Computed values

NaSnCl3 (R3c) by r2SCAN+rVV10, harmonic, at constant volume -> harmonic heat capacity at 298 K by r2SCAN 119.5 J/(mol K)
Tm2Te3 (Fddd) by r2SCAN+rVV10, harmonic, at constant volume -> harmonic heat capacity at 298 K by r2SCAN 122.0 J/(mol K)
Ho2O2(SO4) (C2/c) by r2SCAN, harmonic, at constant volume -> harmonic heat capacity at 298 K by r2SCAN 156.6 J/(mol K)
Ba5MgSc2Mo2O15 (R-3m) by r2SCAN, harmonic, at constant volume -> harmonic heat capacity at 298 K by r2SCAN 505 J/(mol K)
SrGeTeO6 (P312) by r2SCAN, harmonic, at constant volume -> harmonic heat capacity at 298 K by r2SCAN 162.9 J/(mol K)
Nd2Ir (Pnma) by r2SCAN, harmonic, at constant volume -> harmonic heat capacity at 298 K by r2SCAN 73.5 J/(mol K)
Mg3B4O (R-3m) by r2SCAN+rVV10, harmonic, at constant volume -> harmonic heat capacity at 298 K by r2SCAN 132.8 J/(mol K)
NbGe (Pnma) by r2SCAN, harmonic, at constant volume -> harmonic heat capacity at 298 K by r2SCAN 47.2 J/(mol K)